{"formula": "LaRh3SiB", "sg": "Cmcm", "xc": "r²SCAN", "energy above hull [meV/atom]": 68, "cohesive energy [eV/atom]": 6.05, "states at Fermi level [per eV per atom]": 0.24, "unenhanced Sommerfeld coefficient [mJ/(mol K²)]": 3.36, "density [g/cm³]": 8.09}
{"formula": "Sc4Zn3In", "sg": "R-3m", "xc": "r2SCAN, harmonic, at constant volume", "harmonic heat capacity at 298 K by r2SCAN [J/(mol K)]": 189.6}
{"formula": "WRh5Pt6", "sg": "Immm", "xc": "r²SCAN", "energy above hull [meV/atom]": 41, "cohesive energy [eV/atom]": 5.91, "states at Fermi level [per eV per atom]": 1.18, "unenhanced Sommerfeld coefficient [mJ/(mol K²)]": 33.2, "density [g/cm³]": 17.68, "formation energy with spin-orbit coupling [eV/atom]": -0.137}
{"formula": "C15 Fe2Y", "sg": "#227", "xc": "r²SCAN", "isochoric heat capacity (50 K) [J/(mol K)]": 19.8, "isochoric heat capacity (100 K) [J/(mol K)]": 49.5, "isochoric heat capacity (200 K) [J/(mol K)]": 66.9, "isochoric heat capacity (298 K) [J/(mol K)]": 71.1, "isochoric heat capacity (600 K) [J/(mol K)]": 73.8, "isochoric heat capacity (1000 K) [J/(mol K)]": 74.4}